According to r²SCAN, a-Co0.57Nb0.15B0.12P0.16 (remark: a learned potential made the glass) has a vibrational entropy at 300 K of 3.08 k_B per atom and a zero-point vibrational energy (ZPVE) of 47.2 meV per atom.